Calculated properties

We ran DFT-r2SCAN on orthorhombic ReFeB (rhenium iron boride) in Pnma (nonmagnetic calculation) and found that its ΔEf is -0.10 eV per atom. We ran SevenNet-l3i5 (machine-learned potential) on tetragonal La2Ti2O5Se in P4/mmm and found that its ΔEf is -2.81 eV per atom. When cubic BiScKr2F6 in Fm-3m (gap: HSE06, wavelength: 193, thickness: 500) is calculated with r²SCAN with independent particles and HSE06's gap, where absorption reaches 1 per μm, the absorption onset (α = 1 μm⁻¹) is 7.14 eV. We ran DD-r²SCANH with spin-orbit coupling on wurtz-stannite Cu2CdSiS4 and found that its DD-r²SCANH Eg(min. direct) − Eg(fundamental) is 0.00 eV. When rhombohedral Mg2CrRuO6 (magnesium chromium ruthenium oxide) in R3 is calculated with r²SCAN+U, the theoretical bandgap is 0.87 eV. We ran DFT-r2SCAN on cubic Zr-Ti-Co compound Zr3TiCo4 in Im-3m and found that its ΔEf is -0.31 eV per atom. When hexagonal NaYI3 (sodium yttrium iodide) in P6322 is calculated with r²SCAN+rVV10, the transparency bandwidth above the lowest plasmon energy is 2.93 eV, the spectral bandwidth of optical hyperbolicity is 1.13 eV, the C* is 3, the L* value is 37, the color coordinate a* is 0.00 and the b* component in CIE L*a*b* color space is -3. When trigonal Cs2Mn3Br8 (cesium manganese bromide) in P-3m1 is calculated with r²SCAN+U, the ΔEf is -1.43 eV per atom. As measured, Ge2Sb2Te5 (hexagonal, P-3m1) has an optical gap of 0.5 eV. When Ge2Sb2Te5 in P3m1 is calculated with DFT-HSE06, the theoretical minimum direct energy gap is 0.36 eV. When tetragonal LuFe2Si2 (lutetium iron silicide) in I4/mmm is calculated with DFT-r2SCAN, the calculated density is 7.61 g/cm^3, the signed distance to the hull of all other phases (positive above) is -35 meV/atom, the atomisation energy per atom is 5.16 eV per atom and the total density of states (TDOS) at EF is 0.30 per eV per atom. When triclinic Lu2Cu5Sc3S10 (lutetium copper scandium sulfide) in P1 is calculated with the learned potential PET-MAD, at its own relaxed structure and not DFT's, the MLIP-relaxed volume is 18.91 Å³ per atom, the MLFF-predicted E_form after MLFF relaxation is -1.496 eV per atom and the MLIP energy above competing phases (MLIP-relaxed structures) is 29 meV/atom. We ran DFT-HSE06 on trigonal K2Ag3Au3Se4 (potassium silver gold selenide) in P-3m1 and found that its net magnetization is 0.00 μB per atom. As measured, Si (diamond structure, Fd-3m) at ambient pressure has a band gap of 1.1 eV (0 K). When diamond cubic Si in Fd-3m (at a pressure of 3 GPa) is calculated with GW (G0W0@PBE), the theoretical bandgap is 1.01 eV. When trigonal SiC in P3m1 ((0001)-plane biaxial strain: +1.5%, cell clamped out of plane) is calculated with GFN1-xTB (tight binding), the energy relative to the unstrained structure is 7.828 meV/atom and the average in-plane normal stress (+ tensile, − compressive) is 7.024 GPa. When orthorhombic RbI2Br in Pnma (temperature: 300) is calculated with Boltzmann equation in r²SCAN+rVV10, the BTE-calculated mean phonon thermal conductivity κph at room temperature using the r²SCAN functional is 0.33 W m⁻¹ K⁻¹, the lowest principal lattice thermal conductivity at room temperature from the phonon Boltzmann equation with r2SCAN force constants is 0.27 W m⁻¹ K⁻¹ and the ratio of largest to smallest principal lattice thermal conductivity at room temperature from the phonon Boltzmann equation at the r²SCAN level is 1.38. When FeB-type TiSi(100) surface in Pnma (9.8 Å thick film) is calculated with vdW-DF-C09 (remark: doubtful: it includes the strain energy of another functional's geometry), the E_surf is 2.82 J m⁻². When ZrO2 in P42/nmc (+2% uniaxial strain along [110]) is calculated with DFT (LDA), the effective mass of electrons is 0.71 m₀. When triclinic LiMoS2 (lithium molybdenum sulfide) in P-1 is calculated with r²SCAN+rVV10, the εs is 15.0. When SrNi4Sn2 in I4/mcm (element: Sn) is calculated with PET-MAD, harmonic, on a structure that the potential relaxed and DFT didn't, the wavenumber of the lowest-lying q = 0 optical phonon computed with an ML potential (negative for an unstable mode) is 69 1/cm, the highest Γ-point phonon frequency without LO-TO splitting (machine-learning potential) is 255 1/cm, the minimum phonon frequency over cell-doubling q-points with a machine-learned interatomic potential (negative values denote imaginary frequencies) is -20 1/cm, the most negative phonon frequency (MLIP, 0 if no imaginary modes) is -20 1/cm and the phonon ω_max (MLIP) is 257 1/cm. We ran HSE06@PBE on CuAu-ordered GaAlAs2 in P-4m2 (-1.2% uniaxial strain along [001]) and found that its theoretical bandgap is 1.74 eV. We ran r²SCAN+rVV10 on Ta3O7F in P2/c and found that its calculated density is 8.48 g/cm^3, its signed distance to the hull of all other phases (positive above) is -18 meV/atom and its atomisation energy per atom is 7.37 eV per atom. When Bi2S3 (Pnma) is measured, the band gap is 1.3 eV (298 K). We ran G0W0 with spin-orbit coupling on orthorhombic Bi2S3 and found that its theoretical bandgap is 1.59 eV. We ran optB88-vdW on rhombohedral MoTiC2 (molybdenum titanium carbide) in R-3m and found that its electronic density of states near the Fermi level (within about 0.2 eV) is 0.342 states/eV per atom and its avg. Fermi velocity vF is 5.108 10⁵ m/s. When monoclinic BaMnAsCl in Cm is calculated with DFT (LDA) (remark: doubtful), the hole effective mass (harmonic mean over directions) is 1.098 m₀. We ran DFT-r2SCAN on cubic Ni-Pd-Be compound NiPdBe2 in Fm-3m and found that its calculated density is 7.65 g/cm^3, its signed distance to the hull of all other phases (positive above) is 41 meV/atom, its atomisation energy per atom is 4.57 eV per atom and its total density of states (TDOS) at EF is 0.50 per eV per atom. We ran DFT-PBE on hexagonal Na-Ba-Hg-Sn compound NaBaHg2Sn2 in P-6m2 and found that its calculated density is 7.45 g/cm^3, its signed distance to the hull of all other phases (positive above) is 5 meV/atom, its atomisation energy per atom is 2.03 eV per atom and its total density of states (TDOS) at EF is 0.42 per eV per atom. When Li2SnO3 in C2/m is calculated with DFT-r2SCAN, the average volume per atom is 9.9 Å³ per atom. We ran DFT-HSE06 on rhombohedral Zn3SiO5 in R3m and found that its ΔEf is -1.97 eV per atom. When monoclinic ThCN in C2/m ((100)-plane biaxial strain: +2%, cell clamped out of plane) is calculated with DFT-PBEsol, the εs is 21.2. When monoclinic Ni5O8 (nickel oxide) in C2/c is calculated with r²SCAN+U, the average volume per atom is 10.1 Å³ per atom. We ran DFT-HSE06 on monoclinic SrTcN3 (strontium technetium nitride) in C2/c and found that its theoretical bandgap is 2.58 eV. When KFeGeO4 in Cc is calculated with r²SCAN+U, the largest local moment is 3.80 μB, the magnetization is 0.00 T and the E(lowest non-FM order) − E(FM) is -7.8 meV per magnetic atom.